LDA predicts that AuSbSn in R-3m has a conventional cell volume (hexagonal axes, Z = 6) of 449.5 Å³.

r²SCAN+rVV10 predicts that La2PTe in R3m has a conventional cell volume (hexagonal axes, 12 atoms) of 368.4 Å³.

HSE06 gives CsNaHfF6 in R3 a conventional cell volume (hexagonal axes) of 552.7 Å³ and a number of formula units Z of 3.

PBEsol predicts that GaAl2P3 in C222 has a conventional cell volume (24 atoms) of 488.4 Å³.